Simulation summary

Y2Fe3CoGe4 (P-4m2), double counting: fixed, bands: r2scan, kelvin: 600 by r²SCAN+DMFT at 600 K with a fixed double counting -> magnetic ions' share of the states at the poorer edge of the gap by DMFT, taken as 0 if there is no gap or a wide band sets it 0.00 %, electronic heat capacity coefficient by DMFT 75 mJ/(mol K²)
Ti2Ta3B6 (Cmmm) by PBEsol+DMFT at 600 K with a fixed double counting -> magnetic ions' share of the states at the poorer edge of the gap by DMFT, taken as 0 if there is no gap or a wide band sets it 0.00 %, electronic heat capacity coefficient by DMFT 5.16 mJ/(mol K²)
DyFeAl4 (P2_1/m), double counting: fixed, bands: r2scan, kelvin: 600 by r²SCAN+DMFT at 600 K with a fixed double counting (remark: 4f levels left out) -> magnetic ions' share of the states at the poorer edge of the gap by DMFT, taken as 0 if there is no gap or a wide band sets it 0.00 %, electronic heat capacity coefficient by DMFT 11.10 mJ/(mol K²)
V3GaN (Cmcm) by r²SCAN+DMFT at 600 K with a fixed double counting -> magnetic ions' share of the states at the poorer edge of the gap by DMFT, taken as 0 if there is no gap or a wide band sets it 0.00 %, electronic heat capacity coefficient by DMFT 11.45 mJ/(mol K²)
Ni2Pt3 (P-3m1), double counting: fixed, bands: r2scan, kelvin: 600 by r²SCAN+DMFT at 600 K with a fixed double counting -> magnetic ions' share of the states at the poorer edge of the gap by DMFT, taken as 0 if there is no gap or a wide band sets it 0.00 %, electronic heat capacity coefficient by DMFT 41.5 mJ/(mol K²)
Li2La2Co15 (R-3m) by PBEsol+DMFT at 600 K with a fixed double counting -> magnetic ions' share of the states at the poorer edge of the gap by DMFT, taken as 0 if there is no gap or a wide band sets it 0.00 %, electronic heat capacity coefficient by DMFT 331 mJ/(mol K²)
Ti6TlSb (Amm2), double counting: fixed, bands: r2scan, kelvin: 600 by r²SCAN+DMFT at 600 K with a fixed double counting -> magnetic ions' share of the states at the poorer edge of the gap by DMFT, taken as 0 if there is no gap or a wide band sets it 0.00 %, electronic heat capacity coefficient by DMFT 19.76 mJ/(mol K²)
LuNiC2 (Amm2) by r²SCAN+DMFT at 600 K with a fixed double counting -> magnetic ions' share of the states at the poorer edge of the gap by DMFT, taken as 0 if there is no gap or a wide band sets it 0.00 %, electronic heat capacity coefficient by DMFT 2.28 mJ/(mol K²)
Ti6Ga2N (P-3m1), double counting: fixed, bands: r2scan, kelvin: 600 by r²SCAN+DMFT at 600 K with a fixed double counting -> magnetic ions' share of the states at the poorer edge of the gap by DMFT, taken as 0 if there is no gap or a wide band sets it 0.00 %, electronic heat capacity coefficient by DMFT 25.02 mJ/(mol K²)
Ti4NbTe8 (C2/m) by PBEsol+DMFT at 600 K with a fixed double counting -> magnetic ions' share of the states at the poorer edge of the gap by DMFT, taken as 0 if there is no gap or a wide band sets it 0.00 %, electronic heat capacity coefficient by DMFT 46.1 mJ/(mol K²)
Ti4Ni4Ge7 (I4/mmm) by r²SCAN+DMFT at 600 K with a fixed double counting -> magnetic ions' share of the states at the poorer edge of the gap by DMFT, taken as 0 if there is no gap or a wide band sets it 0.00 %, electronic heat capacity coefficient by DMFT 23.2 mJ/(mol K²)
Ti3Tl (I4/mmm) by PBEsol+DMFT at 600 K with a fixed double counting -> magnetic ions' share of the states at the poorer edge of the gap by DMFT, taken as 0 if there is no gap or a wide band sets it 0.00 %, electronic heat capacity coefficient by DMFT 9.32 mJ/(mol K²)
HfTiMn3SiH3 (P6_3mc), double counting: fixed, bands: r2scan, kelvin: 600 by r²SCAN+DMFT at 600 K with a fixed double counting -> magnetic ions' share of the states at the poorer edge of the gap by DMFT, taken as 0 if there is no gap or a wide band sets it 0.00 %, electronic heat capacity coefficient by DMFT 45.9 mJ/(mol K²)
Fe3Al2Si4 (Cmcm) by PBEsol+DMFT at 600 K with a fixed double counting -> magnetic ions' share of the states at the poorer edge of the gap by DMFT, taken as 0 if there is no gap or a wide band sets it 0.00 %, electronic heat capacity coefficient by DMFT 8.46 mJ/(mol K²)
HfNi2B2 (C2/c), double counting: fixed, bands: pbesol, kelvin: 600 by PBEsol+DMFT at 600 K with a fixed double counting -> magnetic ions' share of the states at the poorer edge of the gap by DMFT, taken as 0 if there is no gap or a wide band sets it 0.00 %, electronic heat capacity coefficient by DMFT 7.55 mJ/(mol K²)
Ti4WBi2 (I4/mcm) by r²SCAN+DMFT at 600 K with a fixed double counting -> magnetic ions' share of the states at the poorer edge of the gap by DMFT, taken as 0 if there is no gap or a wide band sets it 0.00 %, electronic heat capacity coefficient by DMFT 8.4 mJ/(mol K²)
TiNbB3 (Cmcm) by r²SCAN+DMFT at 600 K with a fixed double counting -> magnetic ions' share of the states at the poorer edge of the gap by DMFT, taken as 0 if there is no gap or a wide band sets it 0.00 %, electronic heat capacity coefficient by DMFT 1.70 mJ/(mol K²)
beta-NiZn (Pm-3m) by r²SCAN+DMFT at 600 K with a fixed double counting -> magnetic ions' share of the states at the poorer edge of the gap by DMFT, taken as 0 if there is no gap or a wide band sets it 0.00 %, electronic heat capacity coefficient by DMFT 3.08 mJ/(mol K²)
LaNi2GeH (Cmcm) by r²SCAN+DMFT at 600 K with a fixed double counting -> magnetic ions' share of the states at the poorer edge of the gap by DMFT, taken as 0 if there is no gap or a wide band sets it 0.00 %, electronic heat capacity coefficient by DMFT 5.45 mJ/(mol K²)
LiMgCr6GaC3 (Ama2), double counting: fixed, bands: pbesol, kelvin: 600 by PBEsol+DMFT at 600 K with a fixed double counting -> magnetic ions' share of the states at the poorer edge of the gap by DMFT, taken as 0 if there is no gap or a wide band sets it 0.00 %, electronic heat capacity coefficient by DMFT 66 mJ/(mol K²)
CoNi (P-6m2) by PBEsol+DMFT at 600 K with a fixed double counting -> magnetic ions' share of the states at the poorer edge of the gap by DMFT, taken as 0 if there is no gap or a wide band sets it 0.00 %, electronic heat capacity coefficient by DMFT 37.6 mJ/(mol K²)
HfTa2AlC2 (P6_3/mmc) by PBEsol+DMFT at 600 K with a fixed double counting -> magnetic ions' share of the states at the poorer edge of the gap by DMFT, taken as 0 if there is no gap or a wide band sets it 0.00 %, electronic heat capacity coefficient by DMFT 3.78 mJ/(mol K²)
YNi5Ga7 (Imm2) by r²SCAN+DMFT at 600 K with a fixed double counting -> magnetic ions' share of the states at the poorer edge of the gap by DMFT, taken as 0 if there is no gap or a wide band sets it 0.00 %, electronic heat capacity coefficient by DMFT 15.3 mJ/(mol K²)
Ti2Ni2In (P4/mbm), double counting: fixed, bands: r2scan, kelvin: 600 by r²SCAN+DMFT at 600 K with a fixed double counting -> magnetic ions' share of the states at the poorer edge of the gap by DMFT, taken as 0 if there is no gap or a wide band sets it 0.00 %, electronic heat capacity coefficient by DMFT 7.0 mJ/(mol K²)